[DFT-r2SCAN] SnAl4S7 (Pmn21): c_v at 298 K = 0.565 J/(g K)
[DFT-r2SCAN] CuRbO2 (Cmcm): c_v at 298 K = 0.441 J/(g K)